LiAg2Cl3 (space group Cmcm)
functional: DFT (PBEsol)
remark: doubtful: it relaxed to a cell whose proportions differ from the given one's by over 8%
extinction coefficient k at 193 nm: 0.829
mean long-wavelength refractive index: 2.147